Computed values

Formula & Space group & Functional & Remark & Magnetic moment [μB per formula unit] \\
\hline
MgFeMnV & P4$_2$/mmc, no. 131 & r2SCAN & doubtful; another spin order may be lower & 3.59 \\